First-principles data

[DFT-r2SCAN] Li2PaUN4 in No. 119: unit cell volume = 217.9 Å³, number of atoms in the cell = 16, volume per atom = 13.62 Å³